DFT results

TaW$_{4}$C$_{5}$ (No. 194) was studied in r2SCAN meta-GGA, where its unit-cell volume equals 212.6 Å³ and its number of formula units Z equals 2.
Hf6ScInN2 (Amm2) was studied in DFT (PBEsol), where its unit-cell volume equals 355.3 Å³ and its number of formula units Z equals 2.
AcFePoO$_{6}$ (No. 163) was studied in r2SCAN+U, where its unit cell volume equals 269.8 Å³ and its number of atoms in the cell equals 18.
Within r2SCAN meta-GGA, CaFe4As12 (Im-3) is found to have a conventional cell volume (Z = 2) of 573.6 Å³ and a volume per atom of 16.87 Å³.
CsIr (Cmcm) was studied in DFT (PBE), where its cell volume equals 296.4 Å³, its number of atoms in the cell equals 8 and its volume per atom equals 37.05 Å³.
Within r2SCAN meta-GGA, BaNb$_{3}$O$_{6}$ (No. 193) is found to have a volume of the unit cell of 300.8 Å³ and a number of formula units Z of 2.
ZrMo2N3 (Immm) was studied in r2SCAN meta-GGA, where its conventional cell volume (12 atoms) equals 131.4 Å³.
ZrO (zirconium monoxide) (No. 12) was studied in r2SCAN meta-GGA, where its conventional cell volume equals 273.4 Å³ and its number of formula units Z equals 10.
Within r2SCAN+rVV10, V3Al (Cmcm) is found to have a unit cell volume (Z = 4) of 218.7 Å³.
Within PBE+U, MgEu$_{5}$Sb$_{3}$ (No. 193) is found to have a cell volume of 587.0 Å³ and a number of atoms in the cell of 18.
Within DFT (PBEsol), Cu$_{3}$AgGe$_{2}$S$_{4}$Te$_{2}$ (No. 1) is found to have a unit cell volume (Z = 1) of 255.1 Å³.
SrAl$_{2}$ThO$_{6}$ (No. 63) was studied in PBE0, where its cell volume equals 428.4 Å³ and its number of atoms in the cell equals 40.